rhombohedral Hf4C2Te (R-3m)
functional: r²SCAN
reflectivity (450 nm): 34 %
reflectivity (550 nm): 39 %
reflectivity (633 nm): 48 %
reflectivity (650 nm): 52 %

ilmenite-type manganese metagermanate (R-3)
functional: r2SCAN with the gap of HSE06, with independent particles
thin-film extinction coefficient (k) at λ = 248 nm: 0.18
refractive index n of the film at 248 nm: 2.31

triclinic AuAsSe (P1)
functional: r²SCAN
As–Se nearest-neighbor distance: 2.45 angstrom
Au–As nearest-neighbor distance: 2.46 angstrom

monoclinic Zn4V2O9 (P2_1), vanadium on the Zn site, 2a position with (x, y, z) = (0.28, 0.7, 0.39)
functional: r2SCAN with HSE06 band edges
emission FWHM at 300 K for electron capture in charge state +3: 0.56 eV

monoclinic ZrTiGaC (Pm), 1/1 superlattice
functional: r²SCAN
formation energy from the elements: -0.8 eV atom⁻¹

amorphous Si63Al15Sr12Li10 oxide
functional: r2SCAN+rVV10
remark: a learned potential made the glass; this method failed its lab check; its conductivities tend to be low
Allen–Feldman thermal conductivity κAF at T = 600 K: 0.973 W/mK

monoclinic Zn2Sn2Sb3As (C2), conduction electrons
functional: r2SCAN + SOC
remark: The undoped crystal's own electrons and holes change the coefficient by 10 μV/K or more up to 10¹⁸ per cm³ at 300 K, up to 10¹⁹ at 600 K and up to 10¹⁹ at 900 K, and the second set's often at heavier doping and lower temperature too. Those values hang on the gap, and on giving electrons and holes the same relaxation time. r2SCAN usually makes a gap too narrow. HSE06 gives these bands a gap of 0.35 eV
peak relaxation-time-normalized power factor at 300 K: 5.4 ×10¹⁰ W/(m K² s)
peak relaxation-time-normalized power factor at 600 K: 22 ×10¹⁰ W/(m K² s)
peak relaxation-time-normalized power factor at 900 K: 46 ×10¹⁰ W/(m K² s)

trigonal barium zinc tantalate (10-10) surface (P-3m1), terminated by half a plane of BaZnO, with 2 O beneath
functional: r²SCAN
mean specific surface energy: 1.09 J/m²
occupied surface-state level above the bulk VBM: 0.20 eV
average isotropic surface stress (positive = tensile): 0.1 N/m

cubic Sc6Sn2C (Fm-3m)
functional: LAK
density of states N(E) averaged over approximately EF ± 0.2 eV: 1.078 states/eV per atom

tetragonal KIn3As2Se2 (P-4m2)
functional: PET-MAD-S 1.6 (machine-learned potential)
mean atomic volume: 32 Å3/atom

orthorhombic BaPdPtAl5 (Imm2)
functional: r²SCAN
formation energy from the elements: -0.8 eV atom⁻¹

chalcopyrite magnesium germanium phosphide
functional: r²SCAN
B0: 71 GPa

Ba4CuGa4 (P42/nmc)
functional: r²SCAN
formation energy from the elements: -0.4 eV atom⁻¹

rhombohedral iron(III) bromide (R-3), at a temperature of 600 K
functional: r2SCAN+U+rVV10
lattice thermal conductivity along the a axis: 1.6 W/mK
b-axis lattice thermal conductivity: 1.6 W/mK
lattice thermal conductivity κl in the c direction: 0.34 W/mK

tetragonal zinc oxide (P4_2/mnm)
functional: r²SCAN
density of states effective mass for electrons: 0.21 mₑ
Nc at 300 K: 2.4e+18 per cm³
energy separation to the next conduction band: 4.50 eV
hole mass: 1.0 mₑ
hole DOS mass mdh: 1.4 mₑ
Nv at 300 K: 4e+19 per cm³
lab value: ZnO (wurtzite, P63mc): hole mass = 0.59 m_e

orthorhombic Ti2VO5 (Cmcm)
functional: r2SCAN+U
formation energy from the elements: -3.0 eV atom⁻¹